Compound & Space group & Functional & Vibrational entropy at 50 K [J/(mol K)] & Vibrational entropy at 100 K [J/(mol K)] & Vibrational entropy at 200 K [J/(mol K)] & Vibrational entropy at 298 K [J/(mol K)] & Vibrational entropy at 600 K [J/(mol K)] & Vibrational entropy at 1000 K [J/(mol K)] & measured \\
\hline
Na₃YC₃O₉ & Ama2, no. 40 & r²SCAN & 19 & 80 & 205 & 301 & 510 & 691 & - \\
AgGaTe2 & P-4m2 & r2SCAN+rVV10 & 40.0 & 84.0 & 143.6 & 181.6 & 250.4 & 300.8 & AgGaTe2 (I-42d): standard entropy = 186.8 J/(mol K) (298 K, EMF) \\
Fe₃Y₄B₆ & C2/m, no. 12 & r²SCAN & 18 & 72 & 177 & 263 & 454 & 610 & - \\
MnCe₂N₃ & Immm, no. 71 & r²SCAN & 7.2 & 31.8 & 87.6 & 133.8 & 227.4 & 301.8 & - \\
Mo2C & P-3m1 & r²SCAN & 2.4 & 15.0 & 42.0 & 63.9 & 109.5 & 146.1 & Mo2C (orthorhombic, Pbcn): standard entropy = 65.8 J/(mol K) (298 K) \\
TiEuO₃Cl & C2/m, no. 12 & r²SCAN & 10.8 & 38.4 & 93.6 & 138.0 & 231.0 & 304.8 & - \\
Bi₂Ni₂TiMg & I-42d, no. 122 & r²SCAN & 20.4 & 66.6 & 145.8 & 200.4 & 301.2 & 377.4 & - \\
GaMg₂SbO₆ & R3, no. 146 & r²SCAN & 4 & 25 & 89 & 153 & 299 & 420 & - \\
Ac2GeCl2 & P-3m1 & r2SCAN+rVV10 & 31.0 & 84.0 & 158.5 & 206.0 & 291.5 & 355.0 & - \\
CoSrAs₂O₇ & P2₁/c, no. 14 & r2SCAN+U & 18 & 64 & 154 & 228 & 388 & 520 & - \\
V5S6 & P-31c & r²SCAN & 11 & 58 & 173 & 263 & 442 & 580 & - \\
CuAsTe₃ & Cmc2₁, no. 36 & r2SCAN+rVV10 & 43.0 & 100.0 & 176.5 & 224.5 & 310.5 & 374.0 & - \\